Computed values

r2SCAN+rVV10 predicts that AmICl [Pnma] has an occupation n_6d per Am atom of 1.3, an occupation n_5f per Am atom of 7.0, an occupied Am 5f band center relative to the valence band maximum of -0.19 eV, an occupation n_5p per I atom of 5.2, an occupied I 5p band center relative to the valence band maximum of -3.99 eV and an occupation n_3p per Cl atom of 5.3.
GGA-PBEsol predicts that Be2SSe [P-4m2] (under 3 GPa) has a lowest optical-branch frequency at the BZ center (negative for an imaginary mode) of 178.6 cm⁻¹.
r2SCAN meta-GGA predicts that MgCo2Ga2 [P4/m] has a magnitude of e²qQ/h at the Ga site of 14.1 MHz and a max. NQR freq. (Ga) of 7.27 MHz.
r2SCAN meta-GGA gives Fr3YbF6 [R-3m] a magnitude of the spin contribution to the ytterbium magnetic moment in the presence of SOC of 0.88 Bohr magnetons and a total spin magnetic moment with spin-orbit coupling of 0.92 μB per formula unit.
HSE06 hybrid DFT gives Ga3AlSbP2N [Pmm2] a bulk modulus of 88 GPa.
r2SCAN+rVV10 predicts that PbS(111) on an Ag2BaSnS4(100) substrate has an interface separation energy of 0.334 J m-2, a minimum distance across the interface d_min of 3.11 Å and a dipole-induced potential shift at the interface of -0.404 eV.
GGA-PBE predicts that 1T-vanadium diselenide has a volume of 22.7 A^3/atom.
HSE06 hybrid DFT gives KLiBr2 (010) [Cmcm] (d_slab = 21.7 Å) a theoretical bandgap energy of 5.20 eV.
r2SCAN+rVV10 predicts that carbon [P6/mmm] has a theoretical band gap of the monolayer of 0.00 eV.
r2SCAN meta-GGA gives Ca2CuZn2As3 [P63/mmc] a ΔE(VB1–VB2) of 0.00 eV.
r2SCAN meta-GGA gives BaO6H4 [P1] a conduction-band effective mass of 1.10 m₀.
r2SCAN meta-GGA predicts that Hf3TiRh2 [P4mm] has a bulk modulus of 160 GPa.
r2SCAN + spin-orbit coupling predicts that holes in MgPt3O6 [Cmmm] (remark: The undoped crystal's own electrons and holes change the coefficient by 10 μV/K or more up to 10¹⁹ per cm³ at 600 K and up to 10²⁰ at 900 K, and the second set's often at heavier doping and lower temperature too. Those values hang on the gap, and on giving electrons and holes the same relaxation time. r2SCAN usually makes a gap too narrow. HSE06 gives these bands a gap of 1.21 eV) has a Seebeck coefficient S at T = 900 K and doping concentration 1e+18 cm⁻³ of 232 μV/K, a Seebeck coefficient S at T = 900 K and doping concentration 1e+19 cm⁻³ of 248 μV/K, a Seebeck coefficient S at T = 900 K and doping concentration 1e+20 cm⁻³ of 287 μV/K and a Seebeck coefficient S at T = 900 K and doping concentration 1e+21 cm⁻³ of 124 μV/K.
r2SCAN+rVV10 gives glassy germanium-tellurium-selenium (8 at.% Ge, 78 at.% Te and 14 at.% Se) (remark: a learned potential made the glass; this method failed its lab check; its conductivities tend to be low) a κ_AF(100 K) of 0.132 W/mK, a κ_AF(150 K) of 0.136 W/mK, a κ_AF(200 K) of 0.138 W/mK, a κ_AF(250 K) of 0.139 W/mK, a κ_AF(400 K) of 0.140 W/mK and a κ_AF(500 K) of 0.140 W/mK.
r2SCAN+D3(BJ)-ATM predicts that Sr2CuAgAl4Si2 [C2] has an enthalpy of formation of -0.34 eV atom⁻¹.
HSE06 hybrid DFT gives Tl3MnBr6 [P-1] a theoretical minimum vertical gap between the valence and conduction bands of 0.49 eV and a bandgap calculated with spin–orbit coupling (SOC) of 0.50 eV.
GGA-PBEsol predicts that titanium orthosilicate [I-4] (biaxial ε_∥ = -1%, (001) plane) has a volume of 20.5 A^3/atom.
GGA-PBEsol predicts that WTaGe2Si2 [Amm2] has a resistivity ρ at 300 K of 13.7 μΩ-cm.
r2SCAN meta-GGA predicts that BiInSbO6 [P42nm] has an average Bi Bader charge of 2.30 e, an average In Bader charge of 2.02 e, an average Sb Bader charge of 3.05 e and an average O Bader charge of -1.23 e.
r2SCAN meta-GGA predicts that CeIn2 [Imma] has a real part of the dielectric function at 633 nm of 2.8 and an imaginary part of the dielectric function at 633 nm of 22.
r2SCAN meta-GGA gives the (0001) surface of D019 Ti3In [P63/mmc] a work function of 4.28 eV.
r2SCAN meta-GGA predicts that Y2Pt3PdZn2 [P3m1] has an electronic DOS in a window of about ±0.2 eV centered on the Fermi energy of 0.367 states/eV per atom.
r2SCAN meta-GGA predicts that MnPt2Zn6 [C2/m] has a Mn 3d projected DOS at the Fermi level (states/eV per Mn atom) of 0.26, a Pt 5d projected DOS at the Fermi level (states/eV per Pt atom) of 0.18 and a Zn 3d projected DOS at the Fermi level (states/eV per Zn atom) of 0.006.
r2SCAN+rVV10 with HSE06 band edges predicts that the Mg vacancy in MgZnSe2 [Pmn21] (in the growth limit that most favours this defect) has a formation energy E_f of the defect with charge +4 for a Fermi level at the top of the valence band of 2.11 eV, a formation energy E_f of the defect with charge +3 for a Fermi level at the top of the valence band of 1.42 eV, a formation energy E_f of the defect with charge +2 for a Fermi level at the top of the valence band of 1.18 eV, a formation energy E_f of the defect with charge 0 for a Fermi level at the top of the valence band of 2.52 eV, a formation energy E_f of the defect with charge -1 for a Fermi level at the top of the valence band of 2.99 eV and a formation energy E_f of the defect with charge -2 for a Fermi level at the top of the valence band of 4.54 eV.